- AgCuZrTe$_3$ [C2/m], hole transport: r²SCAN with spin–orbit coupling (remark: The undoped crystal's own electrons and holes change the coefficient by 10 μV/K or more up to 10¹⁸ per cm³ at 300 K, up to 10¹⁹ at 600 K and up to 10²⁰ at 900 K, and the second set's often at heavier doping and lower temperature too. Those values hang on the gap, and on giving electrons and holes the same relaxation time. r2SCAN usually makes a gap too narrow. HSE06 gives these bands a gap of 0.54 eV) highest power factor over relaxation time (300 K) 3.8 ×10¹⁰ W/(m K² s), highest power factor over relaxation time (600 K) 13 ×10¹⁰ W/(m K² s), highest power factor over relaxation time (900 K) 25 ×10¹⁰ W/(m K² s)
- MgZn3Se4 [P-43m], electrons: r²SCAN with spin–orbit coupling highest power factor over relaxation time (300 K) 1.5 ×10¹⁰ W/(m K² s), highest power factor over relaxation time (600 K) 4.2 ×10¹⁰ W/(m K² s), highest power factor over relaxation time (900 K) 7.6 ×10¹⁰ W/(m K² s)